Calculations on Ga2O3 in #36 with r²SCAN yield a calculated density of 4.35 g/cm^3, a decomposition energy ΔEd (compound minus competing phases) of 98 meV per atom and an E_coh of 4.83 eV/atom. In the lab, Ga2O3 (hexagonal) shows a density of 6440 kg/m³. In the lab, Ga2O3 (β, monoclinic, C2/m) shows a cohesive energy of 4.9031 eV per atom (0 K). With r²SCAN+rVV10, we obtain for non-crystalline (Al2O3)0.6(HfO2)0.4 (remark: a learned potential made the glass) a mass density (ρ) of 5.11 g/cm^3. With r²SCAN, we obtain for Y2NiRh4P3 in P-4m2 a calculated density of 7.82 g/cm^3. With r²SCAN, we obtain for Ta4ZnGeC2 in #187 a calculated density of 12.95 g/cm^3, a mean nearest-neighbour distance of 2.325 Å, a unit cell dimension a of 3.183 Å, a c of 12.95 Å and a Ta-site bond length averaged over the 3 nearest neighbours of 2.185 Å. Calculations on non-crystalline Ge18Sb29Te22S31 (at.%) with r²SCAN+rVV10 (remark: a learned potential made the glass) yield a mass density (ρ) of 4.777 g/cm^3, a Young's modulus E of 22.235 GPa, an average coordination number Z of 2.697, an average bond length of 2.593 Å and a ΔE_form of -0.089 eV/atom. Calculations on LiV(PO4)F in P-1 with r²SCAN+U yield a calculated density of 3.27 g/cm^3 and a decomposition energy ΔEd (compound minus competing phases) of -14 meV per atom. With r²SCAN, we obtain for Sr26HgO27 in Fm-3m (no spin) a calculated density of 5.25 g/cm^3 and an E_coh of 5.17 eV/atom. With r²SCAN, we obtain for Hf2Co3Ru in #166 a calculated density of 12.2 g/cm^3. Calculations on Bi2GeTe4 in #166 with optB88-vdW yield a calculated density of 7.13 g/cm^3 and a decomposition energy ΔEd (compound minus competing phases) of 6 meV per atom. In the lab, it shows a density of 7.54 g/cm³ (hexagonal, experimental density). Calculations on amorphous Pb50Ba40Bi10 oxide with r²SCAN+rVV10 (remark: a learned potential made the glass) yield a mass density (ρ) of 6.96 g/cm^3. Calculations on TlZnRhSe3 in #160 with r²SCAN yield a calculated density of 7.33 g/cm^3, a decomposition energy ΔEd (compound minus competing phases) of 19 meV per atom and an E_coh of 3.36 eV/atom. Calculations on non-crystalline Ge41As20Te39 (at.%) with r²SCAN+rVV10 (remark: a learned potential made the glass) yield a mass density (ρ) of 5.33 g/cm^3. Calculations on Ta8CuAuGa2 in #90 (superlattice period 2 + 2) with r²SCAN yield a calculated density of 15.08 g/cm^3, a mean nearest-neighbour distance of 2.623 Å, a unit cell dimension a of 6.324 Å, a c of 10.18 Å, an average nearest-neighbor distance around Cu (CN = 10) of 2.640 Å and an average nearest-neighbor distance around Au (CN = 10) of 2.715 Å. With r²SCAN, we obtain for stannite Ag2ZnSiS4 a calculated density of 4.37 g/cm^3, a decomposition energy ΔEd (compound minus competing phases) of 34 meV per atom and an E_coh of 3.54 eV/atom. As measured, Ag2ZnSiS4 (monoclinic, Pc) has a density of 4.366 g/cm³ (calculated from X-ray cell). Calculations on non-crystalline Ga28Sb32Te40 (at.%) with r²SCAN+rVV10 (remark: a learned potential made the glass) yield a mass density (ρ) of 5.626 g/cm^3, a Young's modulus E of 31.389 GPa, an average coordination number Z of 3.190, an average bond length of 2.742 Å and a ΔE_form of -0.130 eV/atom. With r²SCAN, we obtain for LiSc2MgTi2B12 in #183 a calculated density of 3.46 g/cm^3, an E_coh of 5.97 eV/atom and a N(EF) of 0.23 per eV per atom. Calculations on ThSn2 in #63 with r²SCAN yield a calculated density of 9.09 g/cm^3, a decomposition energy ΔEd (compound minus competing phases) of -52 meV per atom, an E_coh of 4.74 eV/atom and a N(EF) of 0.35 per eV per atom. With r²SCAN, we obtain for BaMgTe2 in P4/mmm a calculated density of 4.710 g/cm^3, a mean nearest-neighbour distance of 3.323 Å, an average nearest-neighbor distance around Ba (CN = 6) of 3.324 Å and an average nearest-neighbor distance around Mg (CN = 6) of 3.324 Å. Calculations on U2Co2Al in Immm with r²SCAN yield a calculated density of 12.19 g/cm^3, a decomposition energy ΔEd (compound minus competing phases) of 116 meV per atom, an E_coh of 4.94 eV/atom and a N(EF) of 0.98 per eV per atom. Experiment gives U2Co2Al (U3Si2 type, P4/mbm) a density of 11.85 g/cm³ (X-ray density). With PBEsol, we obtain for MgCuZn2 in I-4m2 a calculated density of 6.375 g/cm^3, a mean nearest-neighbour distance of 2.666 Å, a unit cell dimension a of 4.057 Å, a c of 6.920 Å and a Cu-site bond length averaged over the 12 nearest neighbours of 2.734 Å. With r²SCAN+rVV10, we obtain for non-crystalline (TiO2)0.83(Nb2O5)0.17 (remark: a learned potential made the glass) a mass density (ρ) of 4.15 g/cm^3. With r²SCAN+rVV10, we obtain for amorphous Si64Ca36 oxynitride with 29% N (remark: a learned potential made the glass) a mass density (ρ) of 2.80 g/cm^3. Calculations on La6Ir2O in #14 with r²SCAN+rVV10 yield a calculated density of 8.37 g/cm^3, a decomposition energy ΔEd (compound minus competing phases) of 29 meV per atom, an E_coh of 5.94 eV/atom and a N(EF) of 0.73 per eV per atom. Calculations on non-crystalline Si11Se89 (at.%) with r²SCAN+rVV10 (remark: a learned potential made the glass) yield a mass density (ρ) of 3.950 g/cm^3, a Young's modulus E of 11.928 GPa, an average coordination number Z of 2.217, an average bond length of 2.335 Å and a ΔE_form of -0.072 eV/atom.